| Crystal | Theory | Remark | Result |
|---|---|---|---|
| R-3m NaHoS2(0001) on P-3m1 SnSe2(0001) | r2SCAN+rVV10 | - | ideal work of separation 0.412 J m⁻²; shortest nearest-neighbour distance across the interface 3.11 Å; interfacial dipole -2.30 eV |
| AlAs(110) (F-43m)/Ca3WO6(001) (P2_1/c), lattice match 4 | r2SCAN+rVV10 | - | ideal work of separation 1.53 J m⁻²; shortest nearest-neighbour distance across the interface 1.77 Å; interfacial dipole 2.40 eV |
| WN(0001) (P-6m2)/Li2Te(111) (Fm-3m) | r2SCAN+rVV10 | this method failed a lab check: work of separation | ideal work of separation 1.16 J m⁻² |
| LuIr2(110) (Fd-3m)/CaCN2(01-12) (R-3m) | r2SCAN+rVV10 | this method failed a lab check: work of separation | ideal work of separation 1.54 J m⁻² |